1. trigonal LiLuSTe in No. 156: r2SCAN total spin moment per formula unit 0.00 μB
2. monoclinic BF₆NO in No. 5: r²SCAN+rVV10 total spin moment per formula unit 0.00 μB
3. hexagonal KNbO₂ in No. 194: HSEsol total spin moment per formula unit 0.00 μB
4. orthorhombic AuCs₃O₂ in No. 72: r²SCAN+rVV10 total spin moment per formula unit 0.00 μB
5. tetragonal OTeU in No. 129: r2SCAN total spin moment per formula unit 2.02 μB
6. rhombohedral InIrNa₂S₄ in No. 166: r²SCANh total spin moment per formula unit 0.00 μB
7. cubic InMn₄Ti in No. 216: PBEsol (remark: another spin order may be lower) total spin moment per formula unit 1.66 μB
8. tetragonal Gd₂Ge₂HMg in No. 127: r2SCAN total spin moment per formula unit 0.00 μB